First-principles data

crystal	space group	case	functional	remark	result
tetragonal CaPt<sub>2</sub>AlGe	No. 129	-	r2SCAN	-	nearest-neighbour Pt–Ge distance 2.49 Å; nearest-neighbour Pt–Al distance 2.53 Å; nearest-neighbour Ca–Ge distance 3.17 Å
tetragonal Ni<sub>5</sub>GaSi	No. 123	-	r2SCAN	-	elastic stiffness constant C<sub>11</sub> 272 GPa; elastic stiffness constant C<sub>12</sub> 138 GPa; elastic stiffness constant C<sub>13</sub> 179 GPa; elastic stiffness constant C<sub>33</sub> 232 GPa; elastic stiffness constant C<sub>44</sub> 115 GPa; elastic stiffness constant C<sub>66</sub> 91.8 GPa
CaNb11Au4	Immm	close pair	PET-OMAD-S (machine-learned potential)	-	pair interaction energy E<sub>int</sub> (negative values indicate attraction) -0.516 eV
trigonal Lu<sub>2</sub>Rh<sub>3</sub>Cd	No. 164	-	r2SCAN	-	cadmium 4d occupation number per atom 9.9; occupied Cd 4d band center relative to the Fermi level -8.77 eV
YScSe3	C2/m	interstitial H	DD-RSH-CAM	-	(+/−) thermodynamic transition level above the valence band edge 1.51 eV; (+/−) thermodynamic transition level below the conduction band edge 0.19 eV
wurtzite AlN	-	carbon at the nitrogen position	r2SCAN	C_N(+4) may not be converged	metastable (4+/3+) thermodynamic transition level above the valence band edge -0.13 eV
Cs2Rb3Br5	C2/m	interstitial Cs, in the growth that favours it most	r²SCAN+rVV10 with HSE06 band edges	-	formation energy ΔE<sub>f</sub> with the Fermi level at the center of the bandgap -0.73 eV
trigonal Gd<sub>2</sub>PbAt<sub>2</sub>	No. 164	-	r²SCAN+rVV10	-	conduction-band effective mass 0.37 mₑ
PdPtZn2	Fm-3m	-	r2SCAN	-	4d-projected local density of states at the Fermi level per eV per palladium atom 0.30; 5d-projected local density of states at the Fermi level per eV per platinum atom 0.27; 3d-projected local density of states at the Fermi level per eV per zinc atom 0.008
CsKWF6	P-31c	-	r²SCAN+U	-	fluorine 2p occupation number per atom 5.6; mean energy of the filled fluorine 2p states measured from the valence band edge -4.87 eV
tetragonal Fe<sub>3</sub>Ni	No. 123	(101)-oriented surface	r2SCAN	-	γ<sub>surf</sub> 2.5 J/m²
tetragonal TaVRu	No. 129	-	r2SCAN	-	N(E<sub>F</sub>) with SOC 0.55 per eV per atom; cohesion energy calculated with SO coupling 6.42 eV atom⁻¹